## RbPdI₂Br₆ (P1)
r2SCAN+rVV10 shifted to the HSE06 gap results
n(589 nm) at 46° from c: 1.94
RI at 589 nm (vibration direction 9° from b): 2.21
refractive index at 589 nm in a direction 31° from the a axis: 2.83

## CsKCN2 (Cm)
r2SCAN shifted to the HSE06 gap results
refractive index n along [010] at λ = 589 nm: 1.62
refractive index at 589 nm in a direction 26° from the a axis: 1.63
n(589 nm) at 43° from c: 2.03